Calculated properties

When Ba3Sn2 (P43212) is calculated with r2SCAN, the bulk over shear modulus is 1.73, the longitudinal sound speed is 3.03 km/s, the transverse sound speed is 1.73 km/s, the mean sound speed is 1.93 km/s, the Debye temperature is 167 K and the minimum lattice thermal conductivity is 0.31 W/(m K). When Se (selenium) (C2221) is calculated with r2SCAN+rVV10, the spontaneous polarisation is 0.0 μC/cm². When MgCoTeO6 (P312) is calculated with r2SCAN+U, the energy above hull is 48 meV/atom, the density is 5.36 g/cm³ and the formation energy with spin-orbit coupling is -1.532 eV/atom. We ran r2SCAN shifted to the HSE06 gap on CaBi4O9 (P2/c) and found that its computed onset above band gap is 0.26 eV, its onset of direct absorption at 10 per μm is 2.61 eV, its direct absorption at 589 nm is 0.00 per μm and its efficiency of an ideal solar cell 0.5 μm thick by direct absorption is 12.1 %. We ran r2SCAN on LaZrPd4Al2 (P-6m2) (remark: metallic, and in good metals electrons carry most of the heat) and found that its bulk over shear modulus is 3.42, its longitudinal sound speed is 4.54 km/s, its transverse sound speed is 2.08 km/s, its mean sound speed is 2.34 km/s, its Debye temperature is 262 K and its minimum lattice thermal conductivity is 0.68 W/(m K). We ran r2SCAN on LiCa2YSe4 (P2/m) and found that its hole mass (along [101]) is 0.86 m_e, its hole mass (along b) is 0.92 m_e and its hole mass (along [10−1]) is 1.0 m_e. We ran r2SCAN+rVV10 on K4Pr3NpS8 (R-3m) and found that its electron effective mass is 0.59 m_e. We ran HSE06 on SrN6 (Fddd) (at 2.5 GPa) and found that its computed smallest direct gap is 5.092 eV. When Be on B's site in wurtzite BP (P63mc) is calculated with r2SCAN with HSE06 band edges, the transition level above valence band (0/-1) is 0.08 eV and the transition level below conduction band (0/-1) is 1.63 eV. When amorphous Ga12Se53S35 is calculated with r2SCAN+rVV10 (remark: a learned potential made the glass), the density is 3.669 g/cm³, the Young's modulus is 16.200 GPa, the mean coordination is 2.330, the mean bond length is 2.296 Å and the formation energy is -0.100 eV/atom. We ran r2SCAN+rVV10 on Zn3PI3 (Pm) and found that its electron effective mass is 0.21 m_e. We ran r2SCAN on CeRuH4 (Cmcm) and found that its magnetic moment is 0.19 μB/atom.